{"compound": "Ge–Te–Se glass (5 at.% Ge, 32 at.% Te and 63 at.% Se)", "method": "r2SCAN with HSE06's shift", "remark": "a learned potential made the glass", "refractive index at 1550 nm": 3.436}
{"compound": "Ge–As–Te glass (28 at.% Ge, 37 at.% As and 35 at.% Te)", "method": "r2SCAN with HSE06's shift", "remark": "a learned potential made the glass", "refractive index at 1550 nm": 4.364}
{"compound": "As–Sb–Se–S glass (20 at.% As, 22 at.% Sb, 26 at.% Se and 32 at.% S)", "method": "r2SCAN with HSE06's shift", "remark": "a learned potential made the glass", "refractive index at 1550 nm": 2.939}
{"compound": "Ge–Sb–Se–S glass (20 at.% Ge, 15 at.% Sb, 60 at.% Se and 5 at.% S)", "method": "r2SCAN with HSE06's shift", "remark": "a learned potential made the glass", "refractive index at 1550 nm": 2.673}
{"compound": "Ge–Sb–Te–Se glass (31 at.% Ge, 23 at.% Sb, 30 at.% Te and 16 at.% Se)", "method": "r2SCAN with HSE06's shift", "remark": "a learned potential made the glass", "refractive index at 1550 nm": 4.782}
{"compound": "Ge–Te–Se glass (15 at.% Ge, 46 at.% Te and 39 at.% Se)", "method": "r2SCAN with HSE06's shift", "remark": "a learned potential made the glass", "refractive index at 1550 nm": 3.621}